We ran LDA on body-centered cubic titanium and found that its conventional cell volume (2 atoms) is 31.72 Å³.

We ran r2SCAN+rVV10 on LaBiO₂Se [P4/mmm] and found that its conventional cell volume is 193.9 Å³ and its number of atoms in the cell is 10.

We ran r2SCAN on KInSe₂ [I4̄m2] and found that its conventional cell volume is 237.0 Å³ and its number of atoms in the cell is 8.

When YMn₂Si₃ [Cmcm] is calculated with r2SCAN, the conventional cell volume is 362.6 Å³, the number of atoms in the cell is 24 and the volume per atom is 15.11 Å³.

When AgLiCdSiSe₃S [P1] is calculated with r2SCAN, the conventional cell volume (Z = 1) is 190.6 Å³ and the volume per atom is 23.83 Å³.

We ran r2SCAN+rVV10 on MgPd₄P₂ [Cmmm] and found that its conventional cell volume is 214.2 Å³ and its number of atoms in the cell is 14.

When Mg2Au3AgHg3 [Cm] is calculated with PBEsol, the conventional cell volume is 329.7 Å³, the number of atoms in the cell is 18 and the volume per atom is 18.32 Å³.

When K₃Ca₃CoSb₄ [P6₃mc] is calculated with PBE, the conventional cell volume (Z = 2) is 733.9 Å³ and the volume per atom is 33.36 Å³.